r2SCAN meta-GGA predicts that interstitial H next to interstitial N in wurtzite GaN (space group P63mc) has a binding energy (positive if they attract) (H_i(+1) + N_i(+1) → H_i–N_i(+2)) of -0.08 eV, a binding energy (positive if they attract) (H_i(+1) + N_i(0) → H_i–N_i(+1)) of 1.78 eV and a binding energy (positive if they attract) (H_i(+1) + N_i(-1) → H_i–N_i(0)) of 2.62 eV.
HSE06 hybrid DFT predicts that the N<sub>Ge</sub>-Sn<sub>Ge</sub> complex in diamond-cubic Ge has a binding energy (positive if they attract) (N_Ge(+1) + Sn_Ge(0) → N_Ge–Sn_Ge(+1)) of 0.51 eV, a binding energy (positive if they attract) (N_Ge(0) + Sn_Ge(0) → N_Ge–Sn_Ge(0)) of 0.47 eV and a binding energy (positive if they attract) (N_Ge(-1) + Sn_Ge(0) → N_Ge–Sn_Ge(-1)) of 0.39 eV.